rhombohedral YI3(0001)/orthorhombic Cd2GeAs4(100) interface by r²SCAN+rVV10 => work of separation 0.224 J/m², shortest distance across 3.72 Å, interface dipole -0.265 eV
Bi(0001) on a MgF2(110) substrate by r²SCAN+rVV10 (remark: this method failed a lab check: a work of adhesion's change between two substrates) => work of separation 0.26 J/m², work of adhesion (at most twice the metal's surface energy) 0.26 J/m², contact angle 99 degrees